Computed values

Compound & Symmetry & Method & Remark & Total magnetic moment [μB per formula unit] \\
\hline
orthorhombic KNa2Li6Sb3 & Immm & r2SCAN meta-GGA & - & 0.00 \\
tetragonal gadolinium copper oxide & I4/mmm & optPBE-vdW & other calculations of this phase find no net moment & 13.98 \\
tetragonal Ag2TlFeS4 & I-4 & HSE06 hybrid DFT & another spin order may be lower & 4.99 \\
hexagonal TiCo3B2 & P6/mmm & vdW-DF2 & - & 0.00 \\
Pa4N5Te3 & P4/nmm & r2SCAN meta-GGA & - & 0.00 \\
orthorhombic Na3Li2Mn6P6 & Cmm2 & r2SCAN meta-GGA & - & 0.00 \\
tetragonal CuAuGeSe3 & P4/nmm & r2SCAN+rVV10 & - & 0.00 \\
orthorhombic MnNi5Pt6 & Cmmm & r2SCAN meta-GGA & - & 10.66 \\
Sm2CuAl & P4/mmm & DFT (PBEsol) & another spin order may be lower & 11.66 \\
orthorhombic InZr2SiN5 & Pbcn & r2SCAN meta-GGA & - & 0.00 \\
tetragonal Ti2CuAu & P4/mmm & r2SCAN meta-GGA & - & 0.00 \\
As2Se3 & C2/m & r2SCAN+D4 & - & 0.00 \\